Computed values

La2O6W (space group I4_1/acd, no. 142) | r²SCAN | unit cell volume (72 atoms): 1082 Å³ | volume per atom: 15.03 Å³
Ba2GdNbO6 (space group I4/m, no. 87) | r²SCAN | unit cell volume: 307.4 Å³ | number of formula units Z: 2